{"formula": "MgScGa2", "sg": "P4/mmm", "xc": "PBEsol", "cell volume V (4 atoms) [Å³]": 70.46, "volume per atom [Å³]": 17.62}
{"formula": "InAgTe2", "sg": "P-421m", "xc": "PET-OMat-S (machine-learned potential)", "unit cell volume (8 atoms) [Å³]": 239.1, "volume per atom [Å³]": 29.89}
{"formula": "LaNi4Ga6", "sg": "P-6m2", "xc": "HSE06", "unit cell volume [Å³]": 165.9, "number of formula units Z": 1}
{"formula": "strontium nickelate", "sg": "Pnma", "xc": "PBEsol", "volume of the conventional unit cell (Z = 4) [Å³]": 215.4}
{"formula": "Ag8Al", "sg": "I4/mmm", "xc": "HSE06", "unit-cell volume [Å³]": 313.1, "number of atoms in the cell": 18}
{"formula": "Fe2Co2NiPt3", "sg": "Fmmm", "xc": "EAM (force field)", "volume of the unit cell [Å³]": 393.3, "number of formula units Z": 4}
{"formula": "Ni4AgSe8", "sg": "F-43m", "xc": "r²SCAN+rVV10", "volume of the conventional unit cell [Å³]": 1034, "number of formula units Z": 4, "volume per atom [Å³]": 19.88}
{"formula": "ordered In0.5Ga0.5P", "sg": "P3m1", "xc": "LDA", "unit cell volume (4 atoms) [Å³]": 88.65}